Na₂PuS₃ in C2/m, No. 12 / r2SCAN / magnetic moment: 0.7 μB per atom
Zr₅Sb₃O in P6₃/mcm, No. 193 / r2SCAN / magnetic moment: 0.0 μB per atom
ZrSnO₄ in Cmmm, No. 65 / PBE0 / magnetic moment: 0.0 μB per atom
Cu₂ZnSiSe₃S in Cm, No. 8 / r²SCANh / magnetic moment: 0.0 μB per atom